With DFT-r2SCAN, we obtain for monoclinic Re5In3Rb2O20 (space group C2/c, monoclinic) a cell volume (Z = 4) of 2179 Å³.
With GFN1-xTB (tight binding), we obtain for tetragonal In4P3Sb (space group I-42m, tetragonal) a cell volume of 450.1 Å³ and a number of atoms in the cell of 16.
Calculations on monoclinic SnGe2S3 (space group Cm, monoclinic) with DFT (LDA) yield a cell volume (Z = 2) of 246.8 Å³.
Calculations on HgCd3S4 (space group P-43m) with r²SCAN+rVV10 yield a cell volume of 201.2 Å³ and a number of formula units Z of 1.
With DFT-r2SCAN, we obtain for rhombohedral AuLu2NaO4 (space group R-3m, rhombohedral) a cell volume (hexagonal axes, Z = 3) of 349.2 Å³.
Calculations on monoclinic PbCsF3 (space group Cm, monoclinic) with DFT-PBEsol yield a cell volume of 221.2 Å³ and a number of formula units Z of 2.
Calculations on cubic Au3Co (space group Pm-3m, cubic) with DFT-PBEsol (remark: not the ground state) yield a cell volume of 62.40 Å³ and a number of atoms in the cell of 4.
Calculations on trigonal Ga2CuPt2 (space group P-3m1, trigonal) with HISS yield a cell volume (Z = 1) of 78.74 Å³ and a volume per atom of 15.75 Å³.
Calculations on monoclinic SnBa4I5 (space group C2/m, monoclinic) with r²SCAN+rVV10 yield a cell volume (40 atoms) of 1680 Å³.
With DFT-r2SCAN, we obtain for tetragonal AlGaTi2 (space group P4/mmm, tetragonal) a cell volume of 62.84 Å³ and a number of formula units Z of 1.
With DFT-r2SCAN, we obtain for orthorhombic MnCu3O4 (space group Cmmm, orthorhombic) a cell volume (16 atoms) of 159.7 Å³.
Calculations on monoclinic InIr3La6 (space group P21/m, monoclinic) with DFT-r2SCAN yield a cell volume (Z = 2) of 618.8 Å³.
Calculations on zinc-blende GaP (space group F-43m, cubic) with PBEsol+D3 yield a cell volume (8 atoms) of 161.2 Å³.
With PET-OMat-S (machine-learned potential), we obtain for hexagonal Ga3AuPd2Mg3 (space group P-62m, hexagonal) a cell volume of 155.4 Å³ and a number of formula units Z of 1.
Calculations on PrH2Br (space group R-3m) with r²SCAN+rVV10 yield a cell volume (hexagonal axes) of 427.4 Å³, a number of formula units Z of 6 and a volume per atom of 17.81 Å³.
Calculations on tetragonal Mn3Mo5 (space group P4/mmm, tetragonal) with DFT-r2SCAN (remark: doubtful) yield a cell volume (8 atoms) of 118.9 Å³.